DFT results

PtCuSbS3 in No. 19 was studied in r²SCAN+rVV10, where its cell volume (24 atoms) equals 463.9 Å³.
CrHf5Te2 in No. 140 was studied in r²SCAN+rVV10, where its cell volume (32 atoms) equals 661.1 Å³.
Within r²SCAN, Mg2TiSiO6 in R3 is found to have a cell volume (hexagonal axes, 30 atoms) of 283.5 Å³.
Within r²SCAN, SrAu6Ge in R-3m is found to have a cell volume (hexagonal axes, 24 atoms) of 529.6 Å³.
Within PBE, MgGeO3 in No. 167 is found to have a cell volume (hexagonal axes, Z = 6) of 348.1 Å³ and a volume per atom of 11.60 Å³.
Sn5AgSb4 in No. 139 was studied in PBEsol, where its cell volume equals 543.5 Å³, its number of formula units Z equals 2 and its volume per atom equals 27.18 Å³.
(HF)2(CO2) in No. 8 was studied in r²SCAN+rVV10, where its cell volume equals 175.6 Å³ and its number of formula units Z equals 2.
Within r²SCAN, Ti4Sn2C3 in R-3m is found to have a cell volume (hexagonal axes) of 376.1 Å³ and a number of atoms in the cell of 27.
Within r²SCAN+D3, LiCl·H2O in Cmcm is found to have a cell volume (40 atoms) of 430.8 Å³ and a volume per atom of 10.77 Å³.
Within optPBE-vdW, CaGa in Pnma is found to have a cell volume (8 atoms) of 212.3 Å³.
Ti2Nd2O7 pyrochlore was studied in r²SCAN, where its cell volume (Z = 8) equals 1101 Å³.
Within HSE06, PdP2O6 in No. 53 is found to have a cell volume of 256.2 Å³ and a number of formula units Z of 2.